{"formula": "triclinic BiGeF5", "sg": "No. 1", "xc": "DFT-r2SCAN", "conventional cell volume [Å³]": 225.5, "number of formula units Z": 2}
{"formula": "monoclinic ordered Sb2Se0.5STe1.5", "sg": "No. 8", "xc": "SevenNet-l3i5 (machine-learned potential)", "conventional cell volume [Å³]": 632.4, "number of atoms in the cell": 20}
{"formula": "tetragonal SnCd4O5", "sg": "No. 79", "xc": "DFT-PBEsol", "conventional cell volume [Å³]": 270.9, "number of formula units Z": 2, "volume per atom [Å³]": 13.55}
{"formula": "trigonal HfO2", "sg": "No. 150", "xc": "DFT-r2SCAN", "conventional cell volume (Z = 9) [Å³]": 333.2}
{"formula": "orthorhombic GaB2As3", "sg": "No. 44", "xc": "DFT-PBE", "conventional cell volume [Å³]": 201.7, "number of formula units Z": 2}
{"formula": "monoclinic AuTa8", "sg": "No. 12", "xc": "DFT-r2SCAN", "conventional cell volume [Å³]": 322.0, "number of formula units Z": 2, "volume per atom [Å³]": 17.89}
{"formula": "BeCd3Te4", "sg": "I-42m", "xc": "MS1", "conventional cell volume [Å³]": 502.5, "number of atoms in the cell": 16}
{"formula": "orthorhombic PtRh5Zr2", "sg": "No. 55", "xc": "DFT-r2SCAN", "conventional cell volume (16 atoms) [Å³]": 245.1}
{"formula": "cubic KCsSe", "sg": "No. 216", "xc": "PET-OMAD-S+D3(BJ) (machine-learned potential)", "conventional cell volume (12 atoms) [Å³]": 482.8}
{"formula": "Na2TeO3", "sg": "Cc", "xc": "DFT-r2SCAN", "conventional cell volume (24 atoms) [Å³]": 356.4}
{"formula": "trigonal Bi2Ga2Au5Ni", "sg": "No. 156", "xc": "PET-OMat-S (machine-learned potential)", "remark": "doubtful: it relaxed to a cell whose proportions differ from the given one's by over 8%", "conventional cell volume [Å³]": 221.9, "number of formula units Z": 1}
{"formula": "InB3N4", "sg": "Imm2", "xc": "DFT (LDA)", "conventional cell volume [Å³]": 176.1, "number of formula units Z": 2, "volume per atom [Å³]": 11.00}
{"formula": "Ti2MnFe", "sg": "Fm-3m", "xc": "DFT-PBEsol", "conventional cell volume [Å³]": 200.1, "number of atoms in the cell": 16}
{"formula": "hexagonal GaZr4O2S", "sg": "No. 187", "xc": "AM05", "conventional cell volume (8 atoms) [Å³]": 118.8, "volume per atom [Å³]": 14.86}
{"formula": "tetragonal Pd3Pt4Sb", "sg": "No. 139", "xc": "DFT-r2SCAN", "conventional cell volume [Å³]": 251.2, "number of formula units Z": 2}
{"formula": "BaPoTeO6", "sg": "P-6c2", "xc": "DFT-r2SCAN", "conventional cell volume [Å³]": 310.5, "number of formula units Z": 2}